Computed values

DFT (r2SCAN) gives Hf5TaVC3 (space group P3m1) (at 4.5 GPa) a lattice constant a of 3.179 Å, a lattice constant c of 17.80 Å, a density of 12.37 g/cm³, a mean distance to the nearest neighbour of 2.318 Å, a shortest distance from C to its first shell of neighbours of 2.154 Å and a longest distance from C to its first shell of neighbours of 2.306 Å.